Simulation summary

compound  symmetry  theory  result
YFe2Ge2  I4/mmm  MACE-MPA-0 (machine-learned potential)  unit cell volume 159.9 Å³; number of formula units Z 2; volume per atom 15.99 Å³
MnFeZn2  #225  PBEsol  unit cell volume (Z = 4) 194.9 Å³
AgAuTe4  #13  vdW-DF-cx  unit cell volume 324.8 Å³; number of atoms in the cell 12
Pb2STe  #65  HSE06  unit cell volume 973.9 Å³; number of atoms in the cell 32
LiMo3Se3  P-3  r2SCAN+rVV10  unit cell volume 282.4 Å³; number of formula units Z 2
VNi2Pt8  #12  r2SCAN  unit cell volume (22 atoms) 316.6 Å³
NiAuSn4  P4/mmm  LDA  unit cell volume (Z = 1) 130.1 Å³
Ta6MoW4Ru  Imm2  HSE06  unit cell volume 396.2 Å³; number of formula units Z 2
Zr2SiGeO8  Cm  SevenNet-0 (machine-learned potential)  unit cell volume (24 atoms) 314.4 Å³
K2AuBr5  #12  SevenNet-l3i5+D3(BJ) (machine-learned potential)  unit cell volume (Z = 2) 516.2 Å³
Ca4EuO5  #129  r2SCAN  unit cell volume (Z = 2) 285.8 Å³
Ag2O3 (silver(III) oxide)  #43  r2SCAN0  unit cell volume 490.2 Å³; number of formula units Z 8
FeSb4O12  #1  r2SCAN+U  unit cell volume 205.9 Å³; number of formula units Z 1; volume per atom 12.11 Å³
BiInNbTe5  #1  r2SCAN+rVV10  unit cell volume 2118 Å³; number of formula units Z 8
diamond-cubic Ge  Fd-3m  PBE  unit cell volume (8 atoms) 191.2 Å³; volume per atom 23.89 Å³
LiVS2 (lithium vanadium disulfide)  #157  r2SCAN  unit cell volume 190.2 Å³; number of formula units Z 3
KCo2As2  #139  PET-OMat-S (machine-learned potential)  unit cell volume (10 atoms) 197.0 Å³
KF2H  #194  PBEsol  unit cell volume (Z = 2) 135.5 Å³; volume per atom 16.94 Å³
K2CdI2F2  #139  optB86b-vdW  unit cell volume (14 atoms) 371.8 Å³
half-Heusler TiPtGe  F-43m  PBE  unit cell volume 214.7 Å³; number of formula units Z 4
GeSi2  I41/amd  r2SCAN  unit cell volume (Z = 4) 250.9 Å³; volume per atom 20.91 Å³
Ba2ZrTiSe6  Fm-3m  LDA  unit cell volume (40 atoms) 1028 Å³
Co2PtCu2Al3  #25  PBEsol  unit cell volume 97.54 Å³; number of atoms in the cell 8; volume per atom 12.19 Å³
SnSiO4  #9  r2SCAN  unit cell volume 391.1 Å³; number of formula units Z 4